We ran r²SCAN+rVV10 with HSE06 band edges on Fm-3m Ir(111) on F-43m CdS(111)A (remark: this method failed a lab check: a barrier's change between two metals on one substrate) and found that its electron barrier is 1.10 eV and its hole barrier is 1.01 eV.
When the TiSe2/ML MoSe2 contact is calculated with r²SCAN+rVV10 with HSE06 band edges (remark: this method failed a lab check: a barrier's change between two contacts, against spectra), the electron barrier is 1.529 eV and the hole barrier is 0.276 eV.
We ran r²SCAN+rVV10 with HSE06 band edges on the Au(100)/ML SnS2 contact (remark: this method failed a lab check: a barrier's change between two contacts, against spectra) and found that its electron barrier is 0.164 eV and its hole barrier is 2.299 eV.
When the NbIr/InAs(110) interface is calculated with r²SCAN with HSE06 band edges (remark: this method failed its lab check), the electron barrier is -0.46 eV and the hole barrier is 0.71 eV.
We ran r²SCAN with HSE06 band edges on the Cu/c-BN(110) interface (remark: this method failed its lab check) and found that its electron barrier is 2.67 eV and its hole barrier is 3.11 eV.
We ran r²SCAN+rVV10 with HSE06 band edges on Dy(10-11) (P63/mmc) on CaO(100) (Fm-3m) (remark: this method failed a lab check: a barrier's change between two metals on one substrate; 4f levels left out) and found that its electron barrier is 0.537 eV and its hole barrier is 4.77 eV.
We ran r²SCAN+rVV10 with HSE06 band edges on Pd(110) (Fm-3m) on BP(110) (F-43m) (remark: this method failed a lab check: a barrier's change between two metals on one substrate) and found that its electron barrier is 1.29 eV and its hole barrier is 0.66 eV.
We ran r²SCAN+rVV10 with HSE06 band edges on Ru(0001)/Al2O3(0001) (corundum structure) and found that its electron barrier is 5.38 eV.
We ran r²SCAN+rVV10 with HSE06 band edges on P-6m2 MoC(10-11) on Pnma CuSbS2(001) (remark: this method failed a lab check: a barrier's change between two metals on one substrate) and found that its electron barrier is 0.87 eV and its hole barrier is 0.77 eV.
When Mo(100) (Im-3m) on AlInN2(010) (Pmc21) [wurtzite (10-10)] is calculated with r²SCAN+rVV10 with HSE06 band edges (remark: this method failed a lab check: a barrier's change between two metals on one substrate), the electron barrier is 0.627 eV and the hole barrier is 1.89 eV.
When Sn(100)/MgO(001) (rock salt structure) is calculated with r²SCAN+rVV10 with HSE06 band edges, the electron barrier is 3.49 eV.
When YH2(111) (Fm-3m) on Ta2O5(100) (C2/c) is calculated with r²SCAN+rVV10 with HSE06 band edges (remark: this method failed a lab check: a barrier's change between two metals on one substrate), the electron barrier is 0.36 eV and the hole barrier is 4.32 eV.